V2MgAg2BaO8 [P-3], Va_O defect, 6g site at (0.09, 0.33, 0.68) by r2SCAN with HSE06 band edges → emission FWHM at 300 K for hole capture in charge state +1 0.60 eV